Calculated properties

At the r²SCAN level, Ho2Rh5B4 [Fmmm] shows a plasma energy in r2SCAN of 3.07 eV, a resistivity at 300 K of a square wire 8 nm wide in r2SCAN of 57.6 μΩ cm, a phonon-limited resistivity at 77 K by Ziman's formula of 7.54 μΩ cm, a Drude lifetime of the electrons at 300 K in r2SCAN of 10.0 fs, a rise of the phonon-limited resistivity with temperature at 300 K in r2SCAN of 0.393 % per K and a ratio of the highest to the lowest resistivity by direction in r2SCAN of 1.99.